Compound & Symmetry & Functional & Remark & Result \\
\hline
a-Al0.54Ba0.25Si0.16Sr0.05OxNy (N/(N+O) = 0.12) & - & r2SCAN+rVV10 & a learned potential made the glass & phonon entropy at 300 K 2.21 k_B per atom; ZPE 81.6 meV/atom \\
orthorhombic BaZn2Sb2 & #62 & r2SCAN, harmonic & - & r2SCAN vibrational entropy at 298 K 222.0 J/(mol K); r2SCAN frequency of the highest-lying Γ phonon before the LO-TO correction 194 cm⁻¹; r2SCAN most negative phonon frequency (0 if no imaginary modes) 0 cm⁻¹; r2SCAN wavenumber of the lowest Γ-point optical phonon (negative when imaginary) 35 cm⁻¹; average phonon frequency (r2SCAN) 108 cm⁻¹; zero-point vibrational energy (ZPVE) from the r2SCAN meta-GGA 20.1 meV/atom \\
tetragonal Sr2Pd5As2 & #123 & DFT (r2SCAN) & - & convex hull distance ΔE_hull 104 meV/atom; energy of cohesion 4.03 eV per atom; electronic DOS g(E_F) 0.40 per eV per atom; unrenormalised electronic heat capacity coefficient 8.37 mJ/(mol K²); ρ_calc 7.90 g/cm3 \\
Ni36Ti64 amorphous alloy & - & DFT (r2SCAN) & a learned potential made the glass & electronic DOS g(E_F) 1 per eV per atom; bare band specific-heat coefficient γ_b 2.8 ×10⁻⁴ k_B/K per atom \\